First-principles data

copper cobaltite in No. 141 / r²SCAN+U / unit cell volume (28 atoms): 258.2 Å³ / volume per atom: 9.220 Å³
Ti3V3Al2C4 in No. 156 / PBEsol / unit cell volume (Z = 1): 138.3 Å³
ScHf3Pd4 in No. 6 / r2SCAN / unit cell volume (8 atoms): 148.6 Å³
ordered Hg0.5Zn0.5S in No. 122 / HSE06 / unit cell volume (16 atoms): 363.3 Å³
tetragonal AgI in P4/nmm / PBE+D3(BJ) / unit cell volume: 120.3 Å³ / number of atoms in the cell: 4
molybdenum diphosphide in No. 12 / HSE06 / unit cell volume (12 atoms): 171.3 Å³
Cs2RbAlBr6 in No. 225 / r²SCAN+rVV10 / unit cell volume: 1453 Å³ / number of formula units Z: 4
AuAl in Pm-3m / EAM (force field) / unit cell volume (2 atoms): 35.10 Å³ / volume per atom: 17.55 Å³
ErTaO4 in I41/a / r2SCAN / unit cell volume (Z = 4): 288.2 Å³ / volume per atom: 12.01 Å³
KBa2Au4 in I-42d / r2SCAN / unit cell volume (Z = 4): 914.2 Å³
SbOF in P21/m / PBE / unit cell volume: 100.5 Å³ / number of atoms in the cell: 6
NdNiAl in No. 189 / r2SCAN / unit cell volume: 173.3 Å³ / number of atoms in the cell: 9 / volume per atom: 19.26 Å³